Calculated properties

formula & space group & method & harmonic heat capacity at 298 K by a learned potential [J/(mol K)] \\
\hline
Cr2SiOSe4 & R3m & PET-OMat, harmonic, at constant volume, on a structure that the potential relaxed and DFT didn't & 173.6 \\